Calculated properties

* InSbTe2S (Cm): rVV10 volume of the conventional unit cell (Z = 4) 617.5 Å³
* Zn5S2Se2Te (R3m): MACE-MPA-0 (machine-learned potential) cell volume (hexagonal axes) 700.9 Å³, number of formula units Z 3